According to HSE, pyrochlore indium pyrosilicate (under biaxial strain of +2% in the (001) plane, other dimensions fixed) (remark: doubtful: two programs disagree under PBEsol) has an E_strained − E_unstrained of 14.08 meV atom⁻¹. At the r2SCAN+D3(BJ) level, tricarbon disulfide [Cmce] (under +3% shear between [100] and [010]) shows an E_strained − E_unstrained of 0.178 meV atom⁻¹ and a τ of 0.091 GPa. At the PET-MAD-S 1.6 (machine-learned potential) level, LaHS2 [P21/m] (uniaxially strained by -3% along [100], zero transverse strain) shows an E_strained − E_unstrained of 5.107 meV atom⁻¹ and an axial stress under uniaxial loading (tensile positive) of -2.504 GPa. At the r²SCAN level, Ga4In2PSb5 [P3m1] (-1.2% equibiaxial strain in (11-20)) shows an E_strained − E_unstrained of 2.715 meV atom⁻¹ and an average in-plane normal stress (+ tensile, − compressive) of -1.304 GPa. According to GFN1-xTB (tight binding), CoPdNi2Si4 [Pm] (+1.5% equibiaxial strain in (001)) has an E_strained − E_unstrained of 2.983 meV atom⁻¹ and an average in-plane normal stress (+ tensile, − compressive) of 2.412 GPa. At the r²SCAN level, Ca3SeC3 [P-6m2] (uniaxial strain ε = -2.25% along [0001]) shows an E_strained − E_unstrained of 3.994 meV atom⁻¹ and an axial stress under uniaxial loading (tensile positive) of -2.998 GPa. At the r²SCAN level, Sr2Lu2Cu2Se3S3 [Cm] (+1.5% uniaxial strain along [010]) shows an E_strained − E_unstrained of 1.833 meV atom⁻¹ and an axial stress under uniaxial loading (tensile positive) of 1.736 GPa. According to PET-OMat-S (machine-learned potential), CeRhIn [P-62m] (+0.75% equibiaxial strain in (0001)) has an E_strained − E_unstrained of 0.854 meV atom⁻¹ and an average in-plane normal stress (+ tensile, − compressive) of 0.813 GPa. At the r²SCAN level, pyrochlore lutetium dititanate (+0.5% equibiaxial strain in (001)) shows an E_strained − E_unstrained of 0.743 meV atom⁻¹ and an average in-plane normal stress (+ tensile, − compressive) of 2.081 GPa. According to r²SCAN, K2Li3I5 [C2/m] (under +5.4% shear between [001] and [010]) has an E_strained − E_unstrained of 2.365 meV atom⁻¹ and a τ of 0.401 GPa. At the optB86b-vdW level, MgAgAs-type TiPtGe (-1.5% equibiaxial strain in (110)) shows an E_strained − E_unstrained of 6.854 meV atom⁻¹ and an average in-plane normal stress (+ tensile, − compressive) of -4.233 GPa. At the PET-MAD-S 1.6 (machine-learned potential) level, M'-YTaO4 [P2/c] (+3% shear strain between [010] and [100]) shows an E_strained − E_unstrained of 2.541 meV atom⁻¹ and a τ of 2.182 GPa. According to DFT-LDA, Na2BePbP2 [P3m1] (-3% biaxial strain in the (0001) plane) has an E_strained − E_unstrained of 17.63 meV atom⁻¹ and an average in-plane normal stress (+ tensile, − compressive) of -4.549 GPa. At the PET-OMat-S (machine-learned potential) level, Sn3Pb3S2Se4 [C2] (-0.5% biaxial strain in the (010) plane) shows an E_strained − E_unstrained of 0.364 meV atom⁻¹ and an average in-plane normal stress (+ tensile, − compressive) of -0.409 GPa. At the r²SCAN level, VW4Ge3 [I4/mcm] (under biaxial strain of +1.5% in the (001) plane, other dimensions fixed) shows an E_strained − E_unstrained of 11.47 meV atom⁻¹ and an average in-plane normal stress (+ tensile, − compressive) of 8.223 GPa. At the r²SCAN level, CrSi2 [Fddd] (+2% biaxial strain in the (001) plane) shows an E_strained − E_unstrained of 9.535 meV atom⁻¹ and an average in-plane normal stress (+ tensile, − compressive) of 6.304 GPa.